Computed values

Formula, Space group, Functional, Formation enthalpy [eV atom⁻¹]
Nb3TaC4, "Pm-3m, No. 221", DFT-LDA, -0.65
IrCs2Cl5F, "I4mm, No. 107", r²SCAN+rVV10, -1.69
InTi2C, "R3m, No. 160", PET-OMat-S (machine-learned potential), -0.69
ZrY3N4, "R-3m, No. 166", r²SCAN, -1.97